Simulation summary

tetragonal PtAu [P4/mmm, tetragonal] by DFT-r2SCAN → unit cell volume (2 atoms) 32.77 Å³, volume per atom 16.38 Å³
trigonal WPN [P3m1, trigonal] by DFT-HSE06 → unit cell volume (Z = 1) 36.42 Å³
monoclinic C4Br2F6Te [C2/c, monoclinic] by PET-MAD-S 1.6+D3(BJ) (machine-learned potential) → unit cell volume (52 atoms) 958.6 Å³
Rb2AgRhCl6 [P-3m1] by DFT-HSE06 → unit cell volume (Z = 1) 297.2 Å³
orthorhombic Fr2Li2ZnCuPo4 [C222, orthorhombic] by DFT-r2SCAN → unit cell volume (Z = 2) 679.1 Å³, volume per atom 33.95 Å³
tetragonal MgZrZn [P4/nmm, tetragonal] by DFT-PBEsol → unit cell volume (6 atoms) 114.5 Å³
tetragonal Cs2Ag2TiS4 [P4_2/mcm, tetragonal] by revTPSS → unit cell volume 499.5 Å³, number of formula units Z 2
monoclinic InBiSe [P2_1/m, monoclinic] by DFT (LDA) → unit cell volume 183.2 Å³, number of formula units Z 2, volume per atom 30.53 Å³